Calculated properties

B1 BaTe (under uniaxial strain of -0.75% in the [001] direction) was studied in PET-MAD-S 1.6 (machine-learned potential), where its lattice thermal conductivity at 300 K, averaged over x, y and z equals 8.126 W m⁻¹ K⁻¹, its lattice thermal conductivity κ⊥ (normal to c) at 300 K equals 7.816 W m⁻¹ K⁻¹, its c-axis κ_lat at 300 K equals 8.745 W m⁻¹ K⁻¹ and its mean κ_lat of the monoisotopic crystal at T = 300 K equals 8.345 W m⁻¹ K⁻¹.

antifluorite Li2Se was studied in PBEsol, where its lattice thermal conductivity at 300 K, averaged over x, y and z equals 11.10 W m⁻¹ K⁻¹ and its mean κ_lat of the monoisotopic crystal at T = 300 K equals 12.14 W m⁻¹ K⁻¹.

Within PET-OMAD-S+D3(BJ) (machine-learned potential), CdCl2-type CdBr2 (R-3m) (at 4 GPa) is found to have a lattice thermal conductivity at 300 K, averaged over x, y and z of 2.951 W m⁻¹ K⁻¹, a lattice thermal conductivity κ⊥ (normal to c) at 300 K of 3.126 W m⁻¹ K⁻¹, a c-axis κ_lat at 300 K of 2.603 W m⁻¹ K⁻¹ and a mean κ_lat of the monoisotopic crystal at T = 300 K of 2.968 W m⁻¹ K⁻¹.

Ca3NSb (Pm-3m) (-3% biaxial strain in the (111) plane) was studied in PET-OMAD-S (machine-learned potential), where its lattice thermal conductivity at 300 K, averaged over x, y and z equals 6.626 W m⁻¹ K⁻¹, its lattice thermal conductivity κ⊥ (normal to c) at 300 K equals 6.904 W m⁻¹ K⁻¹, its c-axis κ_lat at 300 K equals 6.069 W m⁻¹ K⁻¹ and its mean κ_lat of the monoisotopic crystal at T = 300 K equals 6.740 W m⁻¹ K⁻¹.

rhombohedral Al4C3 was studied in PET-OMAD-S (machine-learned potential), where its lattice thermal conductivity at 300 K, averaged over x, y and z equals 22.03 W m⁻¹ K⁻¹, its lattice thermal conductivity κ⊥ (normal to c) at 300 K equals 23.64 W m⁻¹ K⁻¹, its c-axis κ_lat at 300 K equals 18.80 W m⁻¹ K⁻¹ and its mean κ_lat of the monoisotopic crystal at T = 300 K equals 22.07 W m⁻¹ K⁻¹.

Within PET-OMAD-S+D3(BJ) (machine-learned potential), InAlO3 (#160) (under biaxial strain of -0.5% in the (0001) plane) is found to have a lattice thermal conductivity at 300 K, averaged over x, y and z of 31.83 W m⁻¹ K⁻¹, a lattice thermal conductivity κ⊥ (normal to c) at 300 K of 34.32 W m⁻¹ K⁻¹, a c-axis κ_lat at 300 K of 26.85 W m⁻¹ K⁻¹ and a mean κ_lat of the monoisotopic crystal at T = 300 K of 31.89 W m⁻¹ K⁻¹.

Within PET-OMAD-S (machine-learned potential), antifluorite K2S is found to have a lattice thermal conductivity at 300 K, averaged over x, y and z of 3.421 W m⁻¹ K⁻¹ and a mean κ_lat of the monoisotopic crystal at T = 300 K of 3.444 W m⁻¹ K⁻¹.

matlockite-type BaFCl (#129) was studied in PET-OMAD-S+D3(BJ) (machine-learned potential), where its lattice thermal conductivity at 300 K, averaged over x, y and z equals 3.509 W m⁻¹ K⁻¹, its lattice thermal conductivity κ⊥ (normal to c) at 300 K equals 4.035 W m⁻¹ K⁻¹, its c-axis κ_lat at 300 K equals 2.456 W m⁻¹ K⁻¹ and its mean κ_lat of the monoisotopic crystal at T = 300 K equals 3.528 W m⁻¹ K⁻¹.